DFT results

* potassium bismuth sulfide KBiS2 (R-3m): r2SCAN+rVV10 molar heat capacity at constant volume at 50 K 36.4 J/(mol K), molar heat capacity at constant volume at 100 K 69.2 J/(mol K), molar heat capacity at constant volume at 200 K 90.0 J/(mol K), molar heat capacity at constant volume at 298 K 95.2 J/(mol K), molar heat capacity at constant volume at 600 K 98.4 J/(mol K), molar heat capacity at constant volume at 1000 K 99.2 J/(mol K)
* rhombohedral AgTaO3 (R3c): r²SCAN molar heat capacity at constant volume at 50 K 28.5 J/(mol K), molar heat capacity at constant volume at 100 K 56.5 J/(mol K), molar heat capacity at constant volume at 200 K 88.0 J/(mol K), molar heat capacity at constant volume at 298 K 102.5 J/(mol K), molar heat capacity at constant volume at 600 K 117.5 J/(mol K), molar heat capacity at constant volume at 1000 K 122.0 J/(mol K)
* cadmium aluminum chloride CdAlCl4 (P-1): r2SCAN+rVV10 molar heat capacity at constant volume at 50 K 58.2 J/(mol K), molar heat capacity at constant volume at 100 K 93.6 J/(mol K), molar heat capacity at constant volume at 200 K 123.6 J/(mol K), molar heat capacity at constant volume at 298 K 135.6 J/(mol K), molar heat capacity at constant volume at 600 K 145.8 J/(mol K), molar heat capacity at constant volume at 1000 K 148.2 J/(mol K)
* Cu2CdSnTeSe3 (Cm): r2SCAN+rVV10 molar heat capacity at constant volume at 50 K 84.0 J/(mol K), molar heat capacity at constant volume at 100 K 146.4 J/(mol K), molar heat capacity at constant volume at 200 K 183.2 J/(mol K), molar heat capacity at constant volume at 298 K 192.0 J/(mol K), molar heat capacity at constant volume at 600 K 197.6 J/(mol K), molar heat capacity at constant volume at 1000 K 199.2 J/(mol K)
* Cr(SO4)F (P-1): r2SCAN+U molar heat capacity at constant volume at 50 K 13.3 J/(mol K), molar heat capacity at constant volume at 100 K 42.0 J/(mol K), molar heat capacity at constant volume at 200 K 86.1 J/(mol K), molar heat capacity at constant volume at 298 K 113.4 J/(mol K), molar heat capacity at constant volume at 600 K 150.5 J/(mol K), molar heat capacity at constant volume at 1000 K 164.5 J/(mol K)
* Tb2Cu(SO4)2(TeO3)2 (P-1): r²SCAN molar heat capacity at constant volume at 50 K 76 J/(mol K), molar heat capacity at constant volume at 100 K 178 J/(mol K), molar heat capacity at constant volume at 200 K 300 J/(mol K), molar heat capacity at constant volume at 298 K 372 J/(mol K), molar heat capacity at constant volume at 600 K 466 J/(mol K), molar heat capacity at constant volume at 1000 K 500 J/(mol K)
* SrZnOTe (P63mc): r²SCAN molar heat capacity at constant volume at 50 K 33.6 J/(mol K), molar heat capacity at constant volume at 100 K 62.4 J/(mol K), molar heat capacity at constant volume at 200 K 84.0 J/(mol K), molar heat capacity at constant volume at 298 K 91.6 J/(mol K), molar heat capacity at constant volume at 600 K 97.6 J/(mol K), molar heat capacity at constant volume at 1000 K 98.8 J/(mol K)
* strontium bismuth iron oxide Sr2BiFeO6 (P21/c): r2SCAN+U molar heat capacity at constant volume at 50 K 40 J/(mol K), molar heat capacity at constant volume at 100 K 102 J/(mol K), molar heat capacity at constant volume at 200 K 176 J/(mol K), molar heat capacity at constant volume at 298 K 208 J/(mol K), molar heat capacity at constant volume at 600 K 237 J/(mol K), molar heat capacity at constant volume at 1000 K 245 J/(mol K)
* Ca3Mn2Si4O14 (C2/c): r2SCAN+U molar heat capacity at constant volume at 50 K 46 J/(mol K), molar heat capacity at constant volume at 100 K 150 J/(mol K), molar heat capacity at constant volume at 200 K 301 J/(mol K), molar heat capacity at constant volume at 298 K 391 J/(mol K), molar heat capacity at constant volume at 600 K 506 J/(mol K), molar heat capacity at constant volume at 1000 K 547 J/(mol K)
* bismuth indium selenide BiIn2Se4 (Imma): r2SCAN+rVV10 molar heat capacity at constant volume at 50 K 90.3 J/(mol K), molar heat capacity at constant volume at 100 K 142.1 J/(mol K), molar heat capacity at constant volume at 200 K 165.2 J/(mol K), molar heat capacity at constant volume at 298 K 170.1 J/(mol K), molar heat capacity at constant volume at 600 K 173.6 J/(mol K), molar heat capacity at constant volume at 1000 K 174.3 J/(mol K)
* LaCrOS2 (Pnma): r²SCAN molar heat capacity at constant volume at 50 K 19.0 J/(mol K), molar heat capacity at constant volume at 100 K 54.0 J/(mol K), molar heat capacity at constant volume at 200 K 93.5 J/(mol K), molar heat capacity at constant volume at 298 K 108.5 J/(mol K), molar heat capacity at constant volume at 600 K 120.0 J/(mol K), molar heat capacity at constant volume at 1000 K 123.0 J/(mol K)
* mercury beryllium telluride HgBeTe2 (Pmc21): r2SCAN+rVV10 molar heat capacity at constant volume at 50 K 43.2 J/(mol K), molar heat capacity at constant volume at 100 K 65.6 J/(mol K), molar heat capacity at constant volume at 200 K 84.0 J/(mol K), molar heat capacity at constant volume at 298 K 91.2 J/(mol K), molar heat capacity at constant volume at 600 K 97.6 J/(mol K), molar heat capacity at constant volume at 1000 K 98.8 J/(mol K)
* BaAgP (P63/mmc): r2SCAN+rVV10 molar heat capacity at constant volume at 50 K 33.3 J/(mol K), molar heat capacity at constant volume at 100 K 55.5 J/(mol K), molar heat capacity at constant volume at 200 K 68.4 J/(mol K), molar heat capacity at constant volume at 298 K 71.7 J/(mol K), molar heat capacity at constant volume at 600 K 74.1 J/(mol K), molar heat capacity at constant volume at 1000 K 74.4 J/(mol K)
* POF (P21): r2SCAN+rVV10 molar heat capacity at constant volume at 50 K 15.3 J/(mol K), molar heat capacity at constant volume at 100 K 26.1 J/(mol K), molar heat capacity at constant volume at 200 K 41.7 J/(mol K), molar heat capacity at constant volume at 298 K 52.5 J/(mol K), molar heat capacity at constant volume at 600 K 66.9 J/(mol K), molar heat capacity at constant volume at 1000 K 71.7 J/(mol K)
* AlOCl (Pca21): r2SCAN+rVV10 molar heat capacity at constant volume at 50 K 13.8 J/(mol K), molar heat capacity at constant volume at 100 K 26.7 J/(mol K), molar heat capacity at constant volume at 200 K 43.8 J/(mol K), molar heat capacity at constant volume at 298 K 54.9 J/(mol K), molar heat capacity at constant volume at 600 K 68.1 J/(mol K), molar heat capacity at constant volume at 1000 K 72.3 J/(mol K); vs observed: AlOCl (phase not stated): heat capacity 56.9 J/(mol K) (298 K)
* GdMoO4F (P21/c): r²SCAN molar heat capacity at constant volume at 50 K 28.0 J/(mol K), molar heat capacity at constant volume at 100 K 67.9 J/(mol K), molar heat capacity at constant volume at 200 K 112.7 J/(mol K), molar heat capacity at constant volume at 298 K 134.4 J/(mol K), molar heat capacity at constant volume at 600 K 160.3 J/(mol K), molar heat capacity at constant volume at 1000 K 169.4 J/(mol K)